Simulation summary

When Mg2MnMoO6 (space group #14) is calculated with PBE+U, the volume of the conventional unit cell (20 atoms) is 218.6 Å³.
When Co4MnS8 (space group F-43m) is calculated with r²SCAN, the conventional cell volume is 858.0 Å³ and the number of formula units Z is 4.
When Ba2Mg4SbAs3 (space group Cm) is calculated with LDA, the conventional cell volume (20 atoms) is 537.7 Å³.
When Ga4PAs2Sb (space group #160) is calculated with GGA-PBEsol, the volume of the unit cell (hexagonal axes) is 562.6 Å³ and the number of formula units Z is 3.
When CdGa2GeAs4 (space group #121) is calculated with PBE0-1/3, the unit-cell volume (16 atoms) is 380.6 Å³.
We ran r²SCAN on Mn3Co (space group #194) (remark: doubtful: a missing or small moment may come from starting with too little spin, or none) and found that its cell volume V is 81.84 Å³ and its number of atoms in the cell is 8.
When CoBrF (space group #24) is calculated with r2SCAN+U, the cell volume V (12 atoms) is 313.9 Å³.
When GaBAsSb (space group P3m1) is calculated with GGA-PBEsol, the conventional cell volume (4 atoms) is 77.97 Å³.